Calculations on CuAuZn (space group I4mm) with r²SCAN (remark: elastically unstable) yield a second-order elastic constant C11 of 137 GPa, a second-order elastic constant C12 of 141 GPa, a second-order elastic constant C13 of 139 GPa, a second-order elastic constant C33 of 184 GPa, a second-order elastic constant C44 of 66.5 GPa and a second-order elastic constant C66 of 74.5 GPa. With r2SCAN+U, we obtain for MgNiTi2O6 (space group R3) a second-order elastic constant C11 of 347 GPa, a second-order elastic constant C12 of 157 GPa, a second-order elastic constant C13 of 108 GPa, a second-order elastic constant C33 of 287 GPa, a second-order elastic constant C44 of 88.3 GPa and a second-order elastic constant C14 of 9.6 GPa.